Calculated properties

## Co₄Pt₅Ni₄ [P1̄], point defect Fe(Co), 1 in every 8 substituted
DFT (r2SCAN) results
DOS near EF (about ±0.4 eV): 0.822 states/eV per atom
spin polarization near the Fermi level: -59.26 %
total spin magnetic moment of the cell: 27 μB
largest local magnetic moment (spin contribution): 3.221 μB

## AsS₂ [C2]
r2SCAN+rVV10 shifted to the HSE06 gap results
refractive index n for 589 nm light polarised normal to (001): 2.67
refractive index along the b axis at 589 nm: 2.95
refractive index at 589 nm for light polarized along a: 3.23

## RbAlSiO₄ [Pna2₁], point defect Ti(Al)
r2SCAN with HSE06 band edges results
ε(0/1+) − Ev: 4.52 eV
Ec − ε(0/1+): 1.73 eV

## SrMg2FeH8 [P-3m1]
hybrid DFT (HSE06) results
calculated band gap: 3.86 eV